| formula | symmetry | system | functional | remark | magnetic moment [Bohr magnetons per atom] |
|---|---|---|---|---|---|
| SrFeRuO6 | P312 | - | DFT (PBEsol) | doubtful | 0.00 |
| tetragonal strontium zinc antimonide SrZn2Sb2 | I4/mmm, No. 139 | - | r²SCAN+rVV10 | - | 0.00 |
| ZnCr2O4 | Fd-3m | - | r²SCAN+U | in its own antiferromagnetic order | 0.00 |
| Mn2SnS4 | Fd-3m | - | DFT (r2SCAN) | - | 0.00 |
| monoclinic Cu2SiS3 | - | - | hybrid DFT (HSE06) | - | 0.00 |
| rhombohedral nickel silver manganese oxide NiAg2Mn2O6 | R3, No. 146 | - | B1WC | - | 0.18 |
| rhombohedral intermetallic Sc3Co8Cu | R3m, No. 160 | - | DFT (r2SCAN) | - | 0.87 |
| orthorhombic intermetallic NaRhBi | Pnma, No. 62 | - | r²SCAN+rVV10 | - | 0.00 |
| Sc2Ta2N | P4/nmm | - | DFT (r2SCAN) | the magnetic order is undecided | 0.05 |
| ScInTe3 | R3m | - | r²SCAN+rVV10 | - | 0.00 |
| MnCoO4 | C2/m | sheet, 2 layers | HSE06+D3(BJ) | - | 0.67 |
| hexagonal tantalum vanadium gallium carbide TaVGaC | P63mc, No. 186 | - | DFT (r2SCAN) | - | 0.08 |